La₂Ni₄GeP₃ (space group No. 99) / r2SCAN meta-GGA / G-modulus: 67 GPa / tensile modulus: 166 GPa
NiAu₂F₈ (nickel gold fluoride) (space group No. 5) / r2SCAN+U+rVV10 / G-modulus: 15.8 GPa / tensile modulus: 42.1 GPa / Poisson ratio: 0.33 / density: 6.61 g/cc / inverse volume compressibility: 34.9 GPa / universal anisotropy index A^U: 5.7
YCl3 (space group C2/m) / r2SCAN+rVV10 / G-modulus: 6.3 GPa / tensile modulus: 16.1 GPa / Poisson ratio: 0.29 / density: 2.71 g/cc / inverse volume compressibility: 11.7 GPa / universal anisotropy index A^U: 0.85 [measured: density = 2.61 g/cm³ (monoclinic, 298 K, X-ray density)]
Ba₂In₅P₅ (barium indium phosphide) (space group No. 62) / r2SCAN+rVV10 / G-modulus: 32.5 GPa / tensile modulus: 80.9 GPa / Poisson ratio: 0.25 / density: 5.27 g/cc / inverse volume compressibility: 52.6 GPa / universal anisotropy index A^U: 0.16
Cu₂InBS₄ (space group No. 82) / r2SCAN meta-GGA / G-modulus: 39.0 GPa / tensile modulus: 103 GPa / Poisson ratio: 0.31 / density: 4.53 g/cc / inverse volume compressibility: 91.9 GPa / universal anisotropy index A^U: 0.52
Sc3CSe (space group Cmcm) / r2SCAN meta-GGA / G-modulus: 66.6 GPa / tensile modulus: 163 GPa / Poisson ratio: 0.22 / density: 4.35 g/cc / inverse volume compressibility: 94.3 GPa / universal anisotropy index A^U: 0.79
Nb₄Al₂C (niobium aluminum carbide) (space group No. 227) / r2SCAN meta-GGA / G-modulus: 102 GPa / tensile modulus: 260 GPa / Poisson ratio: 0.28 / density: 6.76 g/cc / inverse volume compressibility: 196 GPa / universal anisotropy index A^U: 0.14
C6H8MnO4 (space group C2/c) / r2SCAN+rVV10 / G-modulus: 11.1 GPa / tensile modulus: 29.6 GPa / Poisson ratio: 0.33 / density: 1.85 g/cc / inverse volume compressibility: 26.5 GPa / universal anisotropy index A^U: 3.5
LaRuIrB₂ (lanthanum ruthenium iridium boride) (space group No. 119) / r2SCAN meta-GGA / G-modulus: 76.3 GPa / tensile modulus: 192 GPa / Poisson ratio: 0.26 / density: 9.53 g/cc / inverse volume compressibility: 126 GPa / universal anisotropy index A^U: 2.0
SrP₂ (strontium phosphide) (space group No. 14) / r2SCAN meta-GGA / G-modulus: 27 GPa / tensile modulus: 67 GPa
MgNiPtO₄ (magnesium nickel platinum oxide) (space group No. 74) / r2SCAN+U / G-modulus: 57.1 GPa / tensile modulus: 154 GPa / Poisson ratio: 0.35 / density: 7.33 g/cc / inverse volume compressibility: 167 GPa / universal anisotropy index A^U: 0.63
BaLa₃S₄ (barium lanthanum sulfide) (space group No. 194) / r2SCAN+rVV10 / G-modulus: 38.4 GPa / tensile modulus: 98.2 GPa / Poisson ratio: 0.28 / density: 5.30 g/cc / inverse volume compressibility: 74.4 GPa / universal anisotropy index A^U: 0.51
Be₃SiB₂ (space group No. 122) / r2SCAN meta-GGA / G-modulus: 195 GPa / tensile modulus: 419 GPa
PdAg5 (space group Cmmm) / r2SCAN meta-GGA / G-modulus: 34.2 GPa / tensile modulus: 93.4 GPa / Poisson ratio: 0.36 / density: 10.6 g/cc / inverse volume compressibility: 114 GPa / universal anisotropy index A^U: 1.4
lanthanum oxide nitrate (LaO(NO₃)) (space group No. 54) / r2SCAN+rVV10 / G-modulus: 32.9 GPa / tensile modulus: 84.9 GPa / Poisson ratio: 0.29 / density: 4.72 g/cc / inverse volume compressibility: 62.6 GPa / universal anisotropy index A^U: 1.0
CuAuSn2Se4 (space group Fmm2) / r2SCAN+rVV10 / G-modulus: 11.6 GPa / tensile modulus: 31.4 GPa / Poisson ratio: 0.35 / density: 6.90 g/cc / inverse volume compressibility: 24.6 GPa / universal anisotropy index A^U: 3.6